DFT results

Boltzmann equation in r²SCAN+rVV10, with Co's mass set to 112.4 gives CoGa2S4 in I-4 (temperature: 300, mass of: Co, mass: 112.4) (remark: without scattering by spins) a lattice thermal conductivity along b at 300 K by the Boltzmann equation in r2SCAN, with one element's mass changed of 15.28 W/(m K) and a lattice thermal conductivity along c at 300 K by the Boltzmann equation in r2SCAN, with one element's mass changed of 18.22 W/(m K).